First-principles data

| crystal | symmetry | system | method | remark | result |
|---|---|---|---|---|---|
| Pd3Au3Al | Cmmm | - | r²SCAN | - | Pd 4d orbital occupancy per atom 9.4; barycentre of the filled part of the Pd 4d band referenced to the Fermi energy -2.83 eV; Au 5d orbital occupancy per atom 9.7; barycentre of the filled part of the Au 5d band referenced to the Fermi energy -4.06 eV; Al 3p orbital occupancy per atom 2.0; barycentre of the filled part of the Al 3p band referenced to the Fermi energy -4.12 eV |
| HfZrO4 | Pc | Ti on Hf's site, an ordered alloy | r²SCAN | the host may rearrange around Ti_Hf(+2) | (+2/+1) CTL above the VBM -0.24 eV |
| PbMgCd2Zn2Se6 | Cm | - | HISS | - | conduction-band effective mass 0.34 m_0 |
| In0.4375Al0.5625As0.8125P0.1875–InP heterointerface, (001) orientation, at the in-plane lattice constant of InP | - | - | HSE06 with spin–orbit coupling | - | conduction band lineup (InP measured from In0.4375Al0.5625As0.8125P0.1875) -0.374 eV; valence band lineup (In0.4375Al0.5625As0.8125P0.1875 measured from InP) 0.130 eV; theoretical Eg(In0.4375Al0.5625As0.8125P0.1875) 1.63 eV; theoretical Eg(InP) 1.38 eV |